DFT results

Q: What does r²SCAN give for Sc3CSb (#221)?
A: The Sc–C nearest-neighbor distance is 2.26 Å and the Sc–Sb nearest-neighbor distance is 3.19 Å.

Q: What does r²SCAN give for Sr2Al2Ge3 (C2/m)?
A: The elastic stiffness C11 is 101 GPa, the elastic stiffness C12 is 22.5 GPa, the elastic stiffness C13 is 27.2 GPa, the elastic stiffness C22 is 91.9 GPa, the elastic stiffness C23 is 37.8 GPa and the elastic stiffness C33 is 96.5 GPa.

Task: estimate the r²SCAN result for CoMo2B2 (#71).
Answer: mean on-site interatomic force constant (IFC) for Mo 291 N/m, mean on-site interatomic force constant (IFC) for Co 230 N/m and mean on-site interatomic force constant (IFC) for B 198 N/m

Q: What does r2SCAN+U give for Fe2O5P (#15)?
A: The principal component of the electric field gradient at the phosphorus site is 0.93 ×10²¹ V/m² and the quadrupole asymmetry parameter for phosphorus is 0.02.

Q: What does r²SCAN give for NiCuCa2N2 (#47)?
A: The abs. cross section per particle volume (small sphere in water, 400–700 nm) is 17 μm²/μm³ and the abs. cross section per particle volume (small sphere in water, 700–1350 nm) is 9.6 μm²/μm³.

Task: estimate the r²SCAN result for Au2HgF8 (#124).
Answer: electron Fröhlich coupling constant 4.12, conduction-band polaron binding energy 129 meV, electron polaron effective mass 3.9 mₑ and ⟨ħω_LO⟩ 29 meV

Task: estimate the r²SCAN result for Mg5Ir6Si (Immm).
Answer: abs. cross section per particle volume (small sphere in water, 400–700 nm) 22 μm²/μm³ and abs. cross section per particle volume (small sphere in water, 700–1350 nm) 6.7 μm²/μm³

Task: estimate the HSE06 result for a neutral P vacancy in Ca2Rh3P (R-3m) (24-atom cell, from the pure elements) (remark: doubtful: it includes the strain energy of another functional's geometry).
Answer: formation energy E_f 4.3 eV

Task: estimate the r2SCAN+rVV10 with HSE06 band edges result for O on the Se site (O_Se) in Sn2P2Se6 (#14) (site 4e at 0.1 0.19 0.94, in the growth that favours it most).
Answer: ΔHf (EF = E_VBM + Eg/2) 0.53 eV

Task: estimate the MS-B86bl result for InAgHg2Se4 (#121).
Answer: ΔHf -0.3 eV atom⁻¹

Q: What does r2SCAN+rVV10 give for Sc4GeTe3 (R3m)?
A: The magnetic moment per atom is 0.0 μB per atom.

Task: estimate the r²SCAN result for the (001) surface plane of TaTi5C4 (#12) (Ti-terminated, with C beneath).
Answer: work function Φ 3.6 eV